When YCH (space group C2/m, no. 12) is calculated with r2SCAN, the superconducting gap variation over the Fermi surface (r2SCAN) is 59 %, the coherence length ξ of the defect-free superconductor calculated with the r2SCAN functional is 316 nm, the defect-free London length λ_L with the r2SCAN functional is 69 nm, the λ⟨ω²⟩ (r2SCAN) is 1657 meV² and the electron-phonon-coupling-weighted log-average phonon energy is 31.2 meV. When ZnAl2SiP4 (space group Pmn21, no. 31) is calculated with r2SCAN, of the electrons alone, at long wavelengths, the birefringence is 0.051 and the refr. index is 2.884. When ScVCl2F4 (space group P1) is calculated with r2SCANh, the net magnetization is 0.2 μ_B/atom. We ran PBEsol on V2IrB2 (space group P4/mbm) (wavelength: 633, thickness: 10) and found that its average C_abs/V of a small sphere in water (λ = 700–1350 nm) is 4.6 μm² per μm³ and its average interband ε_2 from 800 to 2500 nm is 45.8. We ran r2SCAN+rVV10 on BiSeI (space group Pnma) and found that its density is 6.95 g/cm^3, its energy relative to the most stable decomposition products is -20 meV per atom and its cohesive energy per atom is 2.73 eV atom⁻¹. In experiments on it, the density is 7.16 g/cm³ (298 K, X-ray). We ran r2SCAN on gamma1-Cu9Al4 and found that its formation energy per atom is -0.2 eV atom⁻¹. Measurements on it find a formation enthalpy of -294 kJ/mol (298 K). When HfTi2C (space group Cmmm, no. 65) is calculated with PBEsol, the formation energy per atom is -0.5 eV atom⁻¹. We ran GLLB-SC on In2Ga4SeS5 (space group Cm, no. 8) and found that its computed band gap E_g is 2.0 eV.